Simulation summary

Task: estimate the DFT-r2SCAN result for Al₅Mo₃Ni₃Ti in Cmm2, #35.
Answer: cell volume V 327.3 Å³ and number of atoms in the cell 24

Task: estimate the DFT-PBEsol result for BIn₃P₄ in P-43m, #215.
Answer: volume of the conventional unit cell 169.1 Å³ and number of atoms in the cell 8

Task: estimate the DFT-r2SCAN result for Co₈Hf₂Sn₃Ti₃ in Pm-3m, #221.
Answer: cell volume V (16 atoms) 230.6 Å³

Q: What does DFT-r2SCAN give for BaO₄PdPt in Pnma, #62?
A: The cell volume is 435.1 Å³ and the number of formula units Z is 4.

Task: estimate the r2SCAN+rVV10 result for Al₂As₄Sr₃ in C2/c, #15.
Answer: unit-cell volume 959.4 Å³, number of atoms in the cell 36 and volume per atom 26.65 Å³

Q: What does TM give for Mo₃Sb₂Ta₃ in R32, #155?
A: The unit cell volume (hexagonal axes) is 411.4 Å³, the number of formula units Z is 3 and the volume per atom is 17.14 Å³.

Task: estimate the DFT (LDA) result for Mg₃Sc₃Tl₂ in Amm2, #38.
Answer: unit cell volume 339.3 Å³, number of formula units Z 2 and volume per atom 21.20 Å³

Q: What does DFT-r2SCAN give for Ga2S2Te in I41md?
A: The volume of the conventional unit cell (Z = 4) is 521.3 Å³.

Q: What does DFT-r2SCAN give for Pb₆S₅Se in C2/m, #12?
A: The unit cell volume (24 atoms) is 650.9 Å³.

Q: What does revTPSS give for N₃Nb₂Zr in I4/mmm, #139?
A: The cell volume (12 atoms) is 136.1 Å³.

Q: What does DFT-PBEsol give for LaO₄Ta in Cmc2₁, #36?
A: The unit cell volume (Z = 4) is 324.2 Å³ and the volume per atom is 13.51 Å³.

Q: What does vdW-DF-cx give for D03 Fe₃Ga in Fm-3m, #225?
A: The unit cell volume is 183.4 Å³ and the number of formula units Z is 4.